Computed values

O6TeW [P312] / DFT (r2SCAN) / unit cell volume 90.16 Å³ / number of atoms in the cell 8
FeHfO13Ta4 [Cm] / DFT-PBE / unit cell volume (38 atoms) 534.3 Å³
ordered Zn0.5Cd0.25Hg0.25As2 [C222] / DFT-PBEsol / unit cell volume 548.4 Å³ / number of atoms in the cell 24
Cl6CsI [R-3m] / DFT (LDA) / unit cell volume (hexagonal axes) 682.0 Å³ / number of formula units Z 3
Sb2Se2SnTe2 [R3m] / PBE+D3(BJ) / unit cell volume (hexagonal axes, Z = 3) 605.9 Å³
AgLiS4Y2 [P2/m] / DFT (r2SCAN) / unit cell volume 168.4 Å³ / number of atoms in the cell 8
MgZn2O3 [Cmc21] / DFT (r2SCAN) / unit cell volume 283.7 Å³ / number of formula units Z 4 / volume per atom 11.82 Å³
Sr2Sc [R-3m] / DFT-PBEsol / unit cell volume (hexagonal axes) 350.3 Å³ / number of atoms in the cell 9 / volume per atom 38.92 Å³